Simulation summary

r2SCAN gives Cs<sub>2</sub>KMoBrF<sub>5</sub> (#107) (-1.5% biaxial strain in the (001) plane) a lowest Γ-point phonon frequency excluding acoustic modes (imaginary reported as negative) of 49.30 cm-1. PET-OMat-S (machine-learned potential) gives Fe<sub>3</sub>PtPdNi<sub>7</sub> (#69) a cell volume per atom of 11.9 Å³/atom. r2SCAN gives Ti<sub>3</sub>N<sub>2</sub> (#167) a minimum over directions of the phonon-limited resistivity ρ at 300 K (r2SCAN, with SOC correction if any) of 35.16 μΩ·cm. v2-sregTM gives neutral V<sub>Sb</sub> in HfZrCSb (#186) (32-atom cell) a N(E) within ~0.4 eV of E<sub>F</sub> of 0.501 states/eV per atom. r2SCAN predicts that KUBS4 (P21/m) has a modulus of the boron nuclear quadrupole coupling e²Qq/h of 0.262 MHz and a B NQR frequency ν<sub>NQR</sub> (highest line) of 0.136 MHz. r2SCAN predicts that 3C-SiC (F-43m) has a lattice vibrational free energy at 50 K of 112 meV/atom, a lattice vibrational free energy at 100 K of 112 meV/atom, a lattice vibrational free energy at 200 K of 110 meV/atom, a lattice vibrational free energy at 298 K of 104 meV/atom, a lattice vibrational free energy at 600 K of 58 meV/atom and a lattice vibrational free energy at 1000 K of -50 meV/atom. r2SCAN gives Y<sub>3</sub>RhGe<sub>3</sub> (#12) an imaginary part of the interband dielectric function at 0.5 eV of 52, an imaginary part of the interband dielectric function at 0.75 eV of 36, an imaginary part of the interband dielectric function at 1 eV of 25, an imaginary part of the interband dielectric function at 1.25 eV of 21, an imaginary part of the interband dielectric function at 1.5 eV of 14 and an imaginary part of the interband dielectric function at 2 eV of 13. vdW-DF3-opt1 predicts that MgPt6Ga (P4/mmm) has a N(E) within ~0.4 eV of E<sub>F</sub> of 0.668 states/eV per atom. PET-MAD-S 1.6 (machine-learned potential) gives SnSi7 (P-4m2) (+0.5% biaxial strain in the (001) plane) a cell volume per atom of 21.9 Å³/atom. In experiments on MnPd2 (orthorhombic, Pnma), the ordered moment is 4 μB (powder, for Mn, sample with 32 at% Mn, neutron diffraction). AM05 predicts that MnPd<sub>2</sub> (#69) has a N(E) within ~0.4 eV of E<sub>F</sub> of 0.569 states/eV per atom and a largest local magnetic moment (spin contribution) of 3.491 μ_B. r2SCAN gives CuPS<sub>3</sub> (#136) an electron mass m* in the basal (ab) plane of 2.6 m_e and an electron m* (∥ c) of 16 m_e. r2SCAN gives Pd<sub>8</sub>In<sub>2</sub>S (#71) a real part of the dielectric function at 633 nm of -4.6 and an imaginary permittivity ε″ at 633 nm of 21. r2SCAN gives HfNi<sub>5</sub>P<sub>4</sub> (#71) an average net Bader charge per Hf atom of 1.83 e, an average net Bader charge per Ni atom of 0.13 e and an average net Bader charge per P atom of -0.62 e. PBEsol gives Mg<sub>2</sub>Ge<sub>2</sub>PAs<sub>3</sub> (#5) a harmonic mean of the directional hole effective masses of 0.173 m_e, an arithmetic mean of the Voigt and Reuss shear moduli of 26.06 GPa, an isotropic Young's modulus in the Voigt–Reuss–Hill (VRH) scheme of 68.21 GPa, a VRH Poisson's ratio of 0.309, a longitudinal sound speed in the polycrystalline material of 4.910 km s⁻¹ and a transverse wave speed c<sub>T</sub> in a polycrystalline solid of 2.583 km s⁻¹. SevenNet-l3i5 (machine-learned potential) predicts that ZrVAs2 (P63mc) (remark: not the ground state) has a cell volume per atom of 18.6 Å³/atom. r²SCAN+rVV10 with HSE06 band edges predicts that Ibam Ba2ZnBi2(010) on P21/c TaON(100) has a valence band offset E<sub>v</sub>(film) − E<sub>v</sub>(substrate) of 3.25 eV and a conduction band offset E<sub>c</sub>(film) − E<sub>c</sub>(substrate) of 0.207 eV.